DFT results

## Fm-3m NdS(100) on Pnma LaYO3(100)
r2SCAN+rVV10 with HSE06 band edges results
remark: this method failed a lab check: a barrier's change between two metals on one substrate; 4f levels left out
n-SBH: 1.84 eV
p-SBH: 4.52 eV

## cubic Ir3Ge7(110)/tetragonal InGaAs2(112) [zincblende (110)] contact, lattice match 3
r2SCAN+rVV10 with HSE06 band edges results
remark: this method failed a lab check: a barrier's change between two metals on one substrate
n-SBH: 0.0425 eV
p-SBH: 0.517 eV

## Pm-3n Nb3Pt(100) on Pnma TlF3(101)
r2SCAN+rVV10 with HSE06 band edges results
remark: this method failed a lab check: a barrier's change between two metals on one substrate
n-SBH: -0.980 eV
p-SBH: 4.22 eV

## BeTe(001) contacted by CoAl
r2SCAN with HSE06 band edges results
remark: this method failed a lab check: a barrier's change between two contacts on one III–V crystal; this method failed a lab check: a barrier's change between two nitrides or other such compounds on Si or Ge
n-SBH: 1.42 eV
p-SBH: 0.99 eV